Simulation summary

formula; space group; theory; F_vib(50 K) [meV/atom]; F_vib(100 K) [meV/atom]; F_vib(200 K) [meV/atom]; F_vib(298 K) [meV/atom]; F_vib(600 K) [meV/atom]; F_vib(1000 K) [meV/atom]
Cu₂HgSiTe₂S₂; #5; r2SCAN; 30; 25; 2; -32; -178; -430
MnRhTiSe₄; #8; r2SCAN; 28; 24; 4; -27; -166; -410
Ba2GeS4; Pnma; r2SCAN+rVV10; 31; 26; 3; -30; -174; -424
MgZnV4O10; Amm2; r2SCAN+U; 74; 73; 64; 49; -32; -193
Ba3MgRu2O9; P63/mmc; r2SCAN; 58; 56; 45; 25; -72; -257
SrRhF₆; #2; r2SCAN; 52; 50; 37; 15; -92; -289
MnSeO4·H2O; C2/c; r2SCAN+U; 125; 123; 114; 99; 22; -129
Gd₇CoI₁₂; #1; r2SCAN+rVV10; 15; 6; -27; -72; -255; -557